DFT results

Sb3Te2 [P-3m1] by DFT-PBEsol → total magnetic moment per formula unit 0.00 μB
EuZnS2 [Pnma] by PBE+U (remark: another spin order may be lower) → magnetic moment 7.0 μB/formula unit
BaCsHO [F-43m] by DFT-r2SCAN → net moment per formula unit 0.00 μB
V3O4F2 [P1] by r2SCAN+U → total spin moment 5.00 μB/formula unit
IrPaSe4 [P2/m] by DFT-r2SCAN → total magnetic moment 0.00 μB per formula unit
Ir4MgSc3 [R-3m] by DFT-r2SCAN → total magnetization 0.00 μB per formula unit
ZnMnLa6N2 [I4/mmm] by HSE03 (remark: another spin order may be lower) → net moment 2.45 μB/formula unit
A15 Zr3Au [Pm-3n] by DFT-r2SCAN → total spin moment 0.00 μB/formula unit
BaMg2As2O8 [R-3] by DFT-r2SCAN → magnetic moment 0.00 μB/formula unit
VMnRbF6 [P312] by DFT-r2SCAN (remark: another spin order may be lower) → magnetic moment 7.00 μB/formula unit
Au3IrLu3La [Pm] by DFT-r2SCAN → net magnetic moment 0.00 μB per formula unit
AlGe8 [C2/m] by DFT-r2SCAN → total spin moment 0.00 μB/formula unit
Hg2AgBSe4 [I-4] by r2SCANh → net moment 0.00 μB/formula unit
SrBa3O4 [R3m] by r2SCAN0 → magnetic moment 0.00 μB/formula unit
Pd3Fe [P63/mmc] by DFT-r2SCAN → total spin moment per formula unit 4.30 μB
Nb4Ti2CN5 [P3m1] by DFT-HSE06 (remark: another spin order may be lower) → total spin moment 1.39 μB/formula unit
RuMo [Pm-3m] by DFT-PBE (remark: doubtful; another spin order may be lower) → net magnetic moment 0.83 μB per formula unit
double perovskite Ba2MgWO6 [Fm-3m] by DFT-HSE06 → net magnetic moment 0.00 μB/formula unit
Sn2Pd9SrP3 [P63/mmc] by DFT-r2SCAN → net moment 0.00 μB/formula unit
Cs2P3 [Fmmm] by HSEsol → magnetic moment 0.00 μB/formula unit
Sn2Ge [P42/ncm] by DFT-r2SCAN → magnetic moment 0.00 μB/formula unit
AgCoMn2Sb2 [R3m] by DFT-PBE (remark: another spin order may be lower) → total magnetic moment per formula unit 8.03 μB
Si2CN4 [Aea2] by r2SCAN+rVV10 → total magnetic moment per formula unit 0.00 μB
W8CuN12 [P312] by DFT-r2SCAN (remark: the magnetic order is undecided) → total spin moment per formula unit 1.00 μB
MoTaTiB7 [R-3m] by DFT-r2SCAN → total magnetic moment 0.00 μB/formula unit
MnFeNi4Ga2 [P4/mmm] by DFT (LDA) → magnetic moment 7.52 μB per formula unit
Pd6Rh2Mn [C2/m] by DFT-r2SCAN (remark: not the ground state) → net magnetic moment 7.63 μB per formula unit
RhV [Pm-3m] by DFT-r2SCAN → net magnetic moment 1.97 μB/formula unit
AlBe2LiS4 [Pc] by DFT-PBE → total spin moment 0.00 μB/formula unit
Hf2CN [Fd-3m] by DFT-r2SCAN → net moment 0.00 μB/formula unit
alpha-NaAlO2 [R-3m] by DFT-HSE06 → net magnetic moment 0.00 μB per formula unit
La4Ba3O9 [P-3m1] by DFT-r2SCAN → total magnetic moment per formula unit 0.00 μB